| compound | space group | theory | result |
|---|---|---|---|
| NaRaCoH6 | F-43m | DFT (r2SCAN) | unit cell volume (Z = 4) 468.4 Å³; volume per atom 13.01 Å³ |
| tetragonal HfPt2Si2 | I4/mmm | TM | conventional cell volume 155.6 Å³; number of formula units Z 2 |
| paraelectric SbSI | Pnma | r²SCAN+D3(BJ) | cell volume V 361.4 Å³; number of atoms in the cell 12 |
| orthorhombic Tb3Fe4Sn4 | Fmm2 | DFT (PBE) | volume of the conventional unit cell (Z = 4) 949.5 Å³; volume per atom 21.58 Å³ |
| trigonal Ga3PSb2 | P3m1 | PET-OMat-S (machine-learned potential) | cell volume 161.4 Å³; number of formula units Z 1; volume per atom 26.90 Å³ |
| orthorhombic Ti3NbAs2 | Immm | DFT (r2SCAN) | cell volume V (Z = 2) 196.7 Å³ |
| monoclinic InVSe4 | P21/c | DFT (PBEsol) | unit cell volume (12 atoms) 252.8 Å³; volume per atom 21.07 Å³ |
| rhombohedral Zr3N2 | R-3c | DFT (r2SCAN) | volume of the unit cell (hexagonal axes) 433.8 Å³; number of atoms in the cell 30 |